When Re₂Ba₃O₇ (space group I4/mmm) (transition: Néel) is calculated with PBE linear response, mean field, the Néel temperature in the mean-field approximation (linear response) is 1183 K.